DFT (r2SCAN) predicts that CuKF₂ (space group #122) has a conventional cell volume of 245.4 Å³ and a number of atoms in the cell of 16.
PET-MAD-S 1.6 (machine-learned potential) predicts that WVC (space group #119) has a unit-cell volume (12 atoms) of 140.6 Å³.
DFT (r2SCAN) predicts that Bi₂KCs₅ (space group #187) has a volume of the unit cell of 451.8 Å³, a number of formula units Z of 1 and a volume per atom of 56.47 Å³.
r²SCAN+D3(BJ) gives ordered Hf₀.₂₅Zr₀.₇₅S₂ (space group #6) a cell volume (12 atoms) of 274.8 Å³.